First-principles data

1. amorphous Sn44In36W20 oxide: r2SCAN+rVV10 (remark: a learned potential made the glass) mean Z*_In 3.47 e, mean Z*_O -2.08 e, mean Z*_Sn 4.19 e, mean Z*_W 5.54 e
2. a-SiO2–CaO (90 mol% SiO2, 10 mol% CaO): r2SCAN+rVV10 (remark: a learned potential made the glass; the cells have voids) mean Z*_Ca 2.29 e, mean Z*_O -1.63 e, mean Z*_Si 3.18 e